Simulation summary

Within DFT-r2SCAN, orthorhombic Hf7Ti5Sb4As2 (Amm2) is found to have a site magnetic moment (max.) of 0.41 μ_B, a saturation magnetic polarisation Js of 0.07 T, an absolute spin polarisation at the Fermi level of 44 % and an energetic preference for ferromagnetism over the lowest-lying alternative ordering of 6 meV per magnetic atom.
triclinic CoFe2S6 (P-1) was studied in r2SCAN+rVV10, where its site magnetic moment (max.) equals 1.03 μ_B, its saturation magnetic polarisation Js equals 0.09 T, its absolute spin polarisation at the Fermi level equals 100 % and its energetic preference for ferromagnetism over the lowest-lying alternative ordering equals 22.7 meV per magnetic atom.